First-principles data

compound  space group  functional  mean interband ε2 from 800 to 2500 nm
Pd2Pt3Cu  C2/c  r2SCAN meta-GGA  76